Compound  Symmetry  Case  Functional  Remark  Substitution energy [eV]
TiRhCuSn  F-43m, cubic  zirconium at the titanium position, 1 in 8  WC  doubtful: it includes the strain energy of another functional's geometry  -0.31
SrAu<sub>3</sub>Si<sub>2</sub>  P-1, triclinic  gallium at the silicon position (6-fold site), 1 in 8  DFT-HSE06  -  -0.48
Sr<sub>2</sub>Pt<sub>4</sub>CuAl<sub>3</sub>  P-4m2, tetragonal  indium at the aluminum position (4-fold site), 1 in 12  DFT (LDA)  doubtful: it includes the strain energy of another functional's geometry  0.68